We ran r2SCAN meta-GGA on Ag2GeO3 (P212121) and found that its largest shear thickness coupling k2 is 0.8 %, its largest clamped film e31f is 0.24 C/m² and its largest harvesting figure is 0.7 GPa.